Calculated properties

Task: estimate the GGA-PBEsol result for MoPtNi2 in I4/mmm.
Answer: cell volume 101.6 Å³, number of formula units Z 2 and volume per atom 12.70 Å³

Task: estimate the r2SCAN+rVV10 result for BiI2F in #164.
Answer: cell volume 116.4 Å³ and number of formula units Z 1

Q: What does MEAM (force field) give for Mn3FeCo4 in #47?
A: The cell volume (8 atoms) is 91.55 Å³.

Task: estimate the HSEsol result for Bi2O2Se in #139.
Answer: cell volume 178.5 Å³, number of atoms in the cell 10 and volume per atom 17.85 Å³